Simulation summary

- RbNaMoO4 (space group P21/m): r²SCAN shifted to the HSE06 gap refractive index at long wavelengths 1.71, electronic permittivity 2.93, refractive index at 589 nm 1.74, birefringence at long wavelengths 0.052, birefringence at 589 nm 0.056, Abbe number 34
- NaLi2YSb2 (space group P-3m1): r²SCAN shifted to the HSE06 gap refractive index at long wavelengths 3.36, electronic permittivity 11.3, refractive index at 589 nm 4.64, birefringence at long wavelengths 0.004, birefringence at 589 nm 1.721, onset of direct absorption at 1 per μm 1.35 eV
- UGa2SrBr8 (space group P2/m, #10): r²SCAN+U shifted to the HSE06 gap refractive index at long wavelengths 1.93, electronic permittivity 3.71, refractive index at 589 nm 2.07, birefringence at long wavelengths 0.109, birefringence at 589 nm 0.223, onset of direct absorption at 1 per μm 2.24 eV
- Sn2Ni3Li5O10 (space group P-1, #2): r²SCAN+U shifted to the HSE06 gap refractive index at long wavelengths 2.42, electronic permittivity 5.84, birefringence at long wavelengths 0.984, birefringence at 589 nm 0.759, onset of direct absorption at 1 per μm 1.53 eV, calculated onset above band gap 0.15 eV
- Na2YbWO8P (space group Ibca, #73): r²SCAN shifted to the HSE06 gap refractive index at long wavelengths 1.62, electronic permittivity 2.61, refractive index at 589 nm 1.63, birefringence at long wavelengths 0.038, birefringence at 589 nm 0.040, Abbe number 75
- Be2HgRb2Br6 (space group P-1, #2): r²SCAN+rVV10 shifted to the HSE06 gap refractive index at long wavelengths 1.78, electronic permittivity 3.17, refractive index at 589 nm 1.82, birefringence at long wavelengths 0.034, birefringence at 589 nm 0.037, Abbe number 29
- Rb2Be3S4 (space group Ibam): r²SCAN shifted to the HSE06 gap refractive index at long wavelengths 2.03, electronic permittivity 4.11, refractive index at 589 nm 2.08, birefringence at long wavelengths 0.038, birefringence at 589 nm 0.042, Abbe number 30
- LaPuO2Br2 (space group P4mm): r²SCAN+rVV10 shifted to the HSE06 gap refractive index at long wavelengths 2.04, electronic permittivity 4.17, refractive index at 589 nm 2.09, birefringence at long wavelengths 0.071, birefringence at 589 nm 0.094, onset of direct absorption at 1 per μm 2.71 eV
- Tl2Cs3I3Br2 (space group I4/mmm, #139): r²SCAN+rVV10 shifted to the HSE06 gap refractive index at long wavelengths 1.77, electronic permittivity 3.15, refractive index at 589 nm 1.83, birefringence at long wavelengths 0.006, birefringence at 589 nm 0.005, Abbe number 19
- HfHo2Cs2Te6 (space group C2/m, #12): r²SCAN+rVV10 shifted to the HSE06 gap refractive index at long wavelengths 2.60, electronic permittivity 6.78, refractive index at 589 nm 3.23, birefringence at long wavelengths 0.270, birefringence at 589 nm 0.812, onset of direct absorption at 1 per μm 2.16 eV
- USr2Rb2S6 (space group C2/m, #12): r²SCAN+rVV10 shifted to the HSE06 gap refractive index at long wavelengths 2.09, electronic permittivity 4.36, refractive index at 589 nm 2.24, birefringence at long wavelengths 0.094, birefringence at 589 nm 0.139, onset of direct absorption at 1 per μm 2.83 eV
- ZrHgF6 (space group Fm-3m, #225): r²SCAN shifted to the HSE06 gap refractive index at long wavelengths 1.45, electronic permittivity 2.11, refractive index at 589 nm 1.46, Abbe number 57, onset of direct absorption at 1 per μm 6.57 eV, calculated onset above band gap 0.56 eV
- C8H6ClNO (space group P2_1/c, #14): r²SCAN+rVV10 shifted to the HSE06 gap refractive index at long wavelengths 1.80, electronic permittivity 3.23, refractive index at 589 nm 1.85, birefringence at long wavelengths 0.472, birefringence at 589 nm 0.534, Abbe number 21
- YCe2Cs3Se6 (space group C2/m, #12): r²SCAN+rVV10 shifted to the HSE06 gap refractive index at long wavelengths 2.07, electronic permittivity 4.26, refractive index at 589 nm 2.13, birefringence at long wavelengths 0.063, birefringence at 589 nm 0.074, Abbe number 24
- IrScSr3O6 (space group R-3c, #167): r²SCAN shifted to the HSE06 gap refractive index at long wavelengths 2.08, electronic permittivity 4.34, refractive index at 589 nm 2.14, birefringence at long wavelengths 0.172, birefringence at 589 nm 0.205, Abbe number 26
- HfHSBr (space group R3m, #160): r²SCAN+rVV10 shifted to the HSE06 gap refractive index at long wavelengths 2.55, electronic permittivity 6.52, refractive index at 589 nm 2.70, birefringence at long wavelengths 0.196, birefringence at 589 nm 0.257, Abbe number 13
- GaNiAgF6 (space group P-31c, #163): r²SCAN+U shifted to the HSE06 gap refractive index at long wavelengths 1.51, electronic permittivity 2.27, refractive index at 589 nm 1.52, birefringence at long wavelengths 0.013, birefringence at 589 nm 0.013, Abbe number 65
- MoWZrO8 (space group P3m1, #156): r²SCAN+rVV10 shifted to the HSE06 gap refractive index at long wavelengths 2.01, electronic permittivity 4.04, refractive index at 589 nm 2.06, birefringence at long wavelengths 0.032, birefringence at 589 nm 0.034, Abbe number 27
- Mg2CdSnCl8 (space group P2/m): r²SCAN+rVV10 shifted to the HSE06 gap refractive index at long wavelengths 1.91, electronic permittivity 3.64, refractive index at 589 nm 1.96, birefringence at long wavelengths 0.023, birefringence at 589 nm 0.027, Abbe number 23
- NdCsP4O12 (space group P2_1, #4): r²SCAN shifted to the HSE06 gap refractive index at long wavelengths 1.57, electronic permittivity 2.45, refractive index at 589 nm 1.58, birefringence at long wavelengths 0.009, birefringence at 589 nm 0.009, Abbe number 75
- KCd3Cl7·4H2O (space group P21/m): r²SCAN+rVV10 shifted to the HSE06 gap refractive index at long wavelengths 1.72, electronic permittivity 2.95, refractive index at 589 nm 1.74, birefringence at long wavelengths 0.044, birefringence at 589 nm 0.047, Abbe number 41
- K2P3 (space group Fddd, #70): r²SCAN+rVV10 shifted to the HSE06 gap refractive index at long wavelengths 2.50, electronic permittivity 6.24, refractive index at 589 nm 3.16, birefringence at long wavelengths 0.727, birefringence at 589 nm 1.625, onset of direct absorption at 1 per μm 1.92 eV
- RuCaO3 (space group R-3, #148): r²SCAN shifted to the HSE06 gap refractive index at long wavelengths 2.37, electronic permittivity 5.63, refractive index at 589 nm 2.70, birefringence at long wavelengths 0.248, birefringence at 589 nm 0.280, onset of direct absorption at 1 per μm 2.18 eV
- Sr3O2Cl2 (space group C2/m): r²SCAN+rVV10 shifted to the HSE06 gap refractive index at long wavelengths 1.71, electronic permittivity 2.93, refractive index at 589 nm 1.74, birefringence at long wavelengths 0.031, birefringence at 589 nm 0.034, Abbe number 38
- KLiBiF6 (space group P-31c): r²SCAN shifted to the HSE06 gap refractive index at long wavelengths 1.53, electronic permittivity 2.34, refractive index at 589 nm 1.56, birefringence at long wavelengths 0.035
- Nb2BiCsO7 (space group Pmc2_1, #26): r²SCAN shifted to the HSE06 gap refractive index at long wavelengths 2.11, electronic permittivity 4.46, refractive index at 589 nm 2.17, birefringence at long wavelengths 0.038, birefringence at 589 nm 0.032, Abbe number 27
- TaNaKCl6 (space group P-31c, #163): r²SCAN+rVV10 shifted to the HSE06 gap refractive index at long wavelengths 1.75, electronic permittivity 3.07, refractive index at 589 nm 1.71, birefringence at long wavelengths 0.033, birefringence at 589 nm 0.044, onset of direct absorption at 1 per μm 1.53 eV
- LiCmF4 (space group I4_1/a, #88): r²SCAN shifted to the HSE06 gap refractive index at long wavelengths 1.53, electronic permittivity 2.34, refractive index at 589 nm 1.54, birefringence at long wavelengths 0.016, birefringence at 589 nm 0.017, Abbe number 100
- SrPdCl6 (space group R-3m): r²SCAN+rVV10 shifted to the HSE06 gap refractive index at long wavelengths 2.48, electronic permittivity 6.16, refractive index at 589 nm 3.24, birefringence at long wavelengths 0.244, birefringence at 589 nm 0.466, onset of direct absorption at 1 per μm 2.14 eV
- Sr2RaAs2 (space group P-3m1, #164): r²SCAN+rVV10 shifted to the HSE06 gap refractive index at long wavelengths 2.56, electronic permittivity 6.56, refractive index at 589 nm 3.11, birefringence at long wavelengths 0.058, birefringence at 589 nm 0.019, onset of direct absorption at 1 per μm 2.06 eV
- La3AtO7 (space group Cmcm, #63): r²SCAN shifted to the HSE06 gap refractive index at long wavelengths 2.19, electronic permittivity 4.81, refractive index at 589 nm 2.29, birefringence at long wavelengths 0.034, birefringence at 589 nm 0.014, Abbe number 16
- LiCm2HO3 (space group Immm): r²SCAN shifted to the HSE06 gap refractive index at long wavelengths 2.26, electronic permittivity 5.10, refractive index at 589 nm 2.32, birefringence at long wavelengths 0.103, birefringence at 589 nm 0.115, Abbe number 27